First-principles data

* M-fergusonite DyTaO4: r2SCAN density 9.22 g/cm³, energy above the convex hull of competing phases 5 meV per atom
* CaEuO2 (R-3m): r2SCAN cell volume per atom 15.0 A^3/atom
* LiVPO4 (P4122): r2SCAN+U density 3.89 g/cm³, energy above the convex hull of competing phases 47 meV per atom
* Lu2NiPd (R-3m): r2SCAN density 11.38 g/cm³, atomisation energy per atom 5.02 eV/atom, density of states at the Fermi level 0.563 per eV per atom